| Crystal | Space group | Theory | Psp [μC/cm2] |
|---|---|---|---|
| elemental selenium (Se) | C2221 | r²SCAN+rVV10 | 0.0 |